First-principles data

With r2SCAN, we obtain for L10 InMg a zz component of the Mg electric-field-gradient tensor in its principal axis system of 0.11 ×10²¹ V/m², an EFG asymmetry parameter η at the Mg site of 0.00, a magnitude of e²qQ/h at the Mg site of 0.512 MHz, a highest nuclear quadrupole resonance frequency of magnesium of 0.154 MHz, a zz component of the In electric-field-gradient tensor in its principal axis system of -4.23 ×10²¹ V/m² and an EFG asymmetry parameter η at the In site of 0.00.